DFT results

compound  space group  theory  result
Ba12NiRu3O28  P1  r2SCAN meta-GGA  volume of the unit cell 693.0 Å³; number of formula units Z 1
Ba2Ca2As2O  I4/mmm  r2SCAN meta-GGA  conventional cell volume 377.4 Å³; number of formula units Z 2
aluminum  -  PBE+rVV10L  cell volume V (4 atoms) 65.43 Å³
gallium(III) phosphide  -  PET-MAD-S 1.6 (machine-learned potential)  unit cell volume (Z = 4) 161.8 Å³; volume per atom 20.22 Å³